We ran vdW-DF2 on SrGa4O7 (C2/c, no. 15) and found that its cell volume V is 742.6 Å³, its number of atoms in the cell is 48 and its volume per atom is 15.47 Å³.